Simulation summary

When MnCO₃ (P2/c, no. 13) (temp. 600 K) is calculated with r²SCAN+U, the lattice thermal conductivity (κl) along [100] is 2.3 W/m·K, the lattice thermal conductivity along the b axis is 2.1 W/m·K and the κL,c is 2.1 W/m·K.